With r2SCAN meta-GGA, we obtain for LiErS2 (R-3m) a hole effective mass mh* in the (001) plane of 2.1 m_0 and a hole effective mass along [001] of 0.45 m_0.
Calculations on SrCa2AlN3 (P21/c, monoclinic) with r2SCAN meta-GGA yield a net spin moment of 0.0 Bohr magnetons per atom.
With r2SCAN+rVV10, we obtain for the (011) facet of Sc5Sb4Te (Immm, orthorhombic) (outermost layer a half-occupied layer of Te, subsurface Sc) a surface formation energy of 0.9 J m⁻².
With r2SCAN+rVV10, we obtain for face-centered cubic Ag (100) on top of cubic SnTe (100), fit 3 (remark: this method failed a lab check: work of separation) a work per unit area to separate the interface into two free surfaces of 1.08 J m⁻².
Calculations on Pt_Pd^{0} (next to 2 Mg, 8 Pd and 2 Pt) in Mg2Pt3Pd8 (P-1, triclinic) (26-atom supercell) with MGGAC yield a density of electronic states g(E) within roughly 0.4 eV on either side of the Fermi level of 0.992 states/eV per atom.
With r2SCAN+rVV10, we obtain for Ba6TeSe5 (C2/m, monoclinic) a number of 4p electrons per selenium atom in filled states of 5.5 and a centre of gravity of the occupied Se 4p states with respect to the top of the valence band of -0.95 eV.
With r2SCAN meta-GGA, we obtain for Sc4GeAsS2 (P2/m, monoclinic) a Ge-site Vzz of 0.70 ×10²¹ V/m², a Ge quadrupolar asymmetry parameter ηQ of 0.85, a magnitude of the Ge quadrupole coupling constant of 3.30 MHz, a highest Ge NQR frequency of 0.517 MHz, an As-site Vzz of 0.55 ×10²¹ V/m² and an As quadrupolar asymmetry parameter ηQ of 0.04.
With r2SCAN+rVV10 with HSE06 band edges, we obtain for F_Se in ordered Mg0.5Cd0.5Se (P3m1, trigonal) (Wyckoff 1b, x = 1/3, y = 2/3, z = 0.11, at the chemical potential limit most favourable to the defect) (remark: further charges may be stable) a charge-state +1 formation energy (EF at the VB maximum) of 0.26 eV and a charge-state -1 formation energy (EF at the VB maximum) of 4.24 eV.